| formula | symmetry | case | theory | remark | result | observed |
|---|---|---|---|---|---|---|
| Sn3Sb2Se6 | P-31m, No. 162 | shear strain of +2.25% between the [11-20] and [0001] directions | DFT-LDA | - | density of states within about 0.4 eV of the Fermi level 0.147 states/eV per atom | - |
| GaIn2Te2Se | I4mm, No. 107 | neutral Te-on-Ga antisite (Te_Ga), 30-atom simulation cell | hybrid DFT (HSE06) | - | density of states within about 0.4 eV of the Fermi level 0.349 states/eV per atom | - |
| NbPt3S3Se5 | P3m1 | - | GFN1-xTB (tight binding) | doubtful: this method may have relaxed the cell to another structure than the given one | density of states within about 0.4 eV of the Fermi level 0.809 states/eV per atom | - |
| CuPtCr2 | P4/mmm, No. 123 | - | EV93 | - | density of states within about 0.4 eV of the Fermi level 0.951 states/eV per atom; largest spin moment on one atom 2.348 μB | - |
| AgCdZn4NiFe | Pmmm, No. 47 | (1+1) SL | PBEsol+SOC | - | density of states within about 0.4 eV of the Fermi level 0.523 states/eV per atom; largest spin moment on one atom 2.341 μB; largest orbital moment on one atom, in size 0.070 μB | - |
| AgPt6W | P4/mmm, No. 123 | neutral Pt vacancy (V_Pt) (next to 8 Pt and 4 W), 32-atom simulation cell | DFT (r2SCAN) | - | density of states within about 0.4 eV of the Fermi level 0.643 states/eV per atom | - |
| URh2Si2 | I4/mmm | - | hybrid DFT (HSE06) | - | density of states within about 0.4 eV of the Fermi level 0.299 states/eV per atom; largest spin moment on one atom 2.150 μB | ordered moment 1.95 μB (ThCr2Si2 type, for U) |
| Fe2Mn2Sc4Si3Ge | Pm, No. 6 | (4+4) SL | DFT (PBEsol) | - | density of states within about 0.4 eV of the Fermi level 0.798 states/eV per atom; spin polarisation near the Fermi level -11.71 %; largest spin moment on one atom 1.634 μB | - |
| Nb2RuIrO8 | Imm2 | +1.5% biaxial strain in the (001) plane | DFT (PBEsol) | - | density of states within about 0.4 eV of the Fermi level 0.308 states/eV per atom; spin polarisation near the Fermi level -20.79 %; largest spin moment on one atom 0.545 μB; energy relative to the unstrained cell 5.934 meV/atom; mean in-plane stress, positive in tension 6.020 GPa | - |
| LiYAl4 | P-3m1 | - | SCAN | - | density of states within about 0.4 eV of the Fermi level 0.399 states/eV per atom | - |
| HfMnPd6 | P4/mmm | - | DFT (PBEsol) | - | density of states within about 0.4 eV of the Fermi level 0.705 states/eV per atom; spin polarisation near the Fermi level 15.12 %; largest spin moment on one atom 3.936 μB | - |
| Ti5Zr3N8 | R-3m, No. 166 | Bi-on-Zr substitution (Bi_Zr) (site 1 of 2), with 16.7% bismuth | DFT (PBEsol) | - | density of states within about 0.4 eV of the Fermi level 0.365 states/eV per atom | - |
| VTaGe | P-62m, No. 189 | - | hybrid DFT (HSE06) | - | density of states within about 0.4 eV of the Fermi level 0.171 states/eV per atom; spin polarisation near the Fermi level -15.88 %; largest spin moment on one atom 1.684 μB | - |
| Cu3P | P63cm | S substituting for P, 1 in 6 | DFT (r2SCAN) | doubtful: this method may have relaxed the cell to another structure than the given one | density of states within about 0.4 eV of the Fermi level 0.171 states/eV per atom | - |
| Co4YbCaGe4 | Cmmm, No. 65 | - | hybrid DFT (HSE06) | - | density of states within about 0.4 eV of the Fermi level 0.260 states/eV per atom; energy of mixing from YbCo2Ge2 and CaCo2Ge2 in the I4/mmm structure -0.450 meV/atom | - |
| Tl2PBi | I-42d, No. 122 | - | DFT (r2SCAN) | - | density of states within about 0.4 eV of the Fermi level 0.153 states/eV per atom; highest zone-centre vibration of the computed cell 264.1 cm⁻¹ | - |
| Ni3Pd3GeSi5 | P4mm, No. 99 | ε = -3.6% along [110], all other strain components zero | MGGAC | - | density of states within about 0.4 eV of the Fermi level 0.273 states/eV per atom | - |
| Al3CuZr3Si2 | P31m, No. 157 | In-on-Al substitution (In_Al), 1/9 substitution | N12 | - | density of states within about 0.4 eV of the Fermi level 0.423 states/eV per atom | - |
| Al4CoFe2 | I4/mmm, No. 139 | - | DFT (PBEsol) | doubtful: the average over energy may be far from the value at the Fermi level itself, and can even change the other way | density of states within about 0.4 eV of the Fermi level 0.770 states/eV per atom | - |
| TiMo2TaTe8 | P-6m2 | - | r²SCAN+rVV10 | - | density of states within about 0.4 eV of the Fermi level 0.359 states/eV per atom | - |
| Ge4S7Te | R3m, No. 160 | - | DFT (r2SCAN) | - | density of states within about 0.4 eV of the Fermi level 0.230 states/eV per atom; shear modulus (Hill average) 24.48 GPa; Young's modulus (Hill average) 63.71 GPa; elastic constant C11 89.02 GPa; elastic constant C12 36.44 GPa; elastic constant C13 29.63 GPa | - |
| Ga6ZnMg5 | Immm, No. 71 | In-on-Mg substitution (In_Mg) (site 1 of 3), 1/15 substitution | DFT (PBEsol) | - | density of states within about 0.4 eV of the Fermi level 0.353 states/eV per atom | - |
| La2CoPd3Ge4 | P4mm | Sr substituting for La (18-fold site), 1 in 8 | HSE12 | - | density of states within about 0.4 eV of the Fermi level 0.427 states/eV per atom | - |
| In3AlAsSb3 | P3m1 | S substituting for As, 1 in 4 | DFT (r2SCAN) | - | density of states within about 0.4 eV of the Fermi level 0.099 states/eV per atom | - |